BaRhIr₂Ga₄ intermetallic [R3̄m] by r²SCAN => density of states at the Fermi level 0.39 per eV per atom
NbNiAuAl intermetallic [P4mm] by r²SCAN => density of states at the Fermi level 0.76 per eV per atom
CaNiGa3 [Cmcm] by r²SCAN => density of states at the Fermi level 0.28 per eV per atom
AuBi [Cmcm] by r²SCAN => density of states at the Fermi level 0.42 per eV per atom
TiCoP [Pnma] by r²SCAN => density of states at the Fermi level 0.17 per eV per atom
Sc₄Co intermetallic [I4₁/amd] by r²SCAN => density of states at the Fermi level 1.02 per eV per atom
ZrIr3 [P63/mmc] by r²SCAN => density of states at the Fermi level 0.63 per eV per atom
HfFePdAl intermetallic [F4̄3m] by r²SCAN => density of states at the Fermi level 0.46 per eV per atom
Pt₅AlSn intermetallic [P4/mmm] by r²SCAN => density of states at the Fermi level 0.43 per eV per atom
A15 Fe [Pm-3n] by r²SCAN => density of states at the Fermi level 0.85 per eV per atom
ZrMnIr₂ intermetallic [P4/mmm] by r²SCAN => density of states at the Fermi level 0.29 per eV per atom
SrPtSn intermetallic [C2/m] by r²SCAN => density of states at the Fermi level 0.42 per eV per atom